Computed values

EAM (force field) run on WPt₇ (space group I4/mmm, tetragonal) finished: conventional cell volume (Z = 2) = 246.7 Å³
GGA-PBEsol run on MgMn₂Rh₃ (space group P4/mmm, tetragonal) finished: conventional cell volume (Z = 1) = 82.13 Å³, volume per atom = 13.69 Å³
GGA-PBE run on LuAlGa2O6 (space group Cm) finished: conventional cell volume (20 atoms) = 244.9 Å³
r²SCAN run on SrTeF₆ (space group C2/m, monoclinic) finished: conventional cell volume (16 atoms) = 250.2 Å³, volume per atom = 15.64 Å³
GGA-PBEsol run on A15 Nb3Ga (space group Pm-3n) finished: conventional cell volume (8 atoms) = 134.2 Å³
HSE run on caesium tetrafluoroborate (CsBF₄) (space group P6₃mc, hexagonal) finished: conventional cell volume = 242.6 Å³, number of atoms in the cell = 12, volume per atom = 20.22 Å³
r²SCAN run on MgZn3Se2Te2 (space group C2) finished: conventional cell volume = 425.1 Å³, number of formula units Z = 2
r2SCAN+rVV10 run on In₄SnSe₂S₆ (space group Cm, monoclinic) finished: conventional cell volume = 620.6 Å³, number of formula units Z = 2
r2SCAN+U run on ScV₂O₆ (space group Pnc2, orthorhombic) finished: conventional cell volume = 365.4 Å³, number of atoms in the cell = 36
GGA-PBEsol run on TaIr₃ (space group I4/mmm, tetragonal) finished: conventional cell volume = 235.0 Å³, number of formula units Z = 4
HISS+SOC run on BaPbSO₆ (space group P312, trigonal) finished: conventional cell volume = 127.9 Å³, number of atoms in the cell = 9
r²SCAN run on niobium(V) oxide (Nb₂O₅) (space group C2/m, monoclinic) finished: conventional cell volume = 243.2 Å³, number of formula units Z = 2
r2SCANh run on Mg₇Hg₈NiO₁₆ (space group C2/m, monoclinic) finished: conventional cell volume (64 atoms) = 844.2 Å³
r2SCAN+rVV10 run on CsAgLaBrCl₄ (space group Ima2, orthorhombic) finished: conventional cell volume (Z = 4) = 913.9 Å³, volume per atom = 28.56 Å³
HSE06+D3 run on Bi₂Sn₂Te₂Se₃ (space group P-3m1, trigonal) finished: conventional cell volume = 257.8 Å³, number of formula units Z = 1
r²SCAN run on YSc₃Zn₈ (space group P3m1, trigonal) finished: conventional cell volume = 205.3 Å³, number of formula units Z = 1
GGA-PBEsol run on talmessite (Ca₂MgH₄As₂O₁₀) finished: conventional cell volume = 198.1 Å³, number of formula units Z = 1, volume per atom = 10.43 Å³
GGA-PBEsol run on Ti₃In₅ (space group Cmmm, orthorhombic) finished: conventional cell volume = 310.5 Å³, number of atoms in the cell = 16, volume per atom = 19.41 Å³
SevenNet-0 (machine-learned potential) run on EuTaO4 (space group C2/c) finished: conventional cell volume (Z = 4) = 320.2 Å³, volume per atom = 13.34 Å³
r²SCAN run on Hf₂Pd (space group I4/mmm, tetragonal) finished: conventional cell volume = 115.0 Å³, number of formula units Z = 2, volume per atom = 19.16 Å³
r²SCAN run on La₂PtPdP₂ (space group P-6m2, hexagonal) finished: conventional cell volume (6 atoms) = 127.1 Å³
GGA-PBEsol run on Ca₃NBi (space group P6₃/mmc, hexagonal) finished: conventional cell volume = 242.1 Å³, number of formula units Z = 2
MACE-MPA-0 (machine-learned potential) run on arsenopyrite-type FeAsTe finished: conventional cell volume = 214.5 Å³, number of formula units Z = 4, volume per atom = 17.87 Å³
B3LYP run on ordered Mg₀.₅Zn₀.₅SnO₃ (space group Imm2, orthorhombic) finished: conventional cell volume (20 atoms) = 342.4 Å³
rMS-RPBEl run on W₅Rh (space group P4/mmm, tetragonal) finished: conventional cell volume = 93.48 Å³, number of formula units Z = 1
GGA-PBEsol run on ordered Hf₀.₅Ti₀.₅Si₂ (space group F222, orthorhombic) finished: conventional cell volume = 355.7 Å³, number of atoms in the cell = 24
r²SCAN run on Pd₅Si (space group C2/m, monoclinic) finished: conventional cell volume = 349.2 Å³, number of atoms in the cell = 24
vdW-DF3-opt1 run on Pb3O4 (space group P21/c) finished: conventional cell volume = 257.3 Å³, number of formula units Z = 2, volume per atom = 18.38 Å³
rVV10 run on ZrPtSSe₃ (space group Pm, monoclinic) finished: conventional cell volume = 138.7 Å³, number of atoms in the cell = 6
Stillinger-Weber (force field) run on Hg₃ZnS₂Se₂ (space group Cm, monoclinic) finished: conventional cell volume = 403.7 Å³, number of formula units Z = 2, volume per atom = 25.23 Å³
GGA-PBEsol run on NbNiSn (space group F-43m) finished: conventional cell volume (12 atoms) = 209.2 Å³
r²SCAN run on PtGeSb (space group P2₁/c, monoclinic) finished: conventional cell volume = 246.9 Å³, number of formula units Z = 4, volume per atom = 20.57 Å³